compound  symmetry  theory  occupation n_4d per Pd atom  occupied Pd 4d band center relative to the valence band maximum [eV]  occupation n_2p per O atom  occupied O 2p band center relative to the valence band maximum [eV]
Fr2PdO2  Immm  DFT-r2SCAN  8.7  -2.30  5.1  -2.57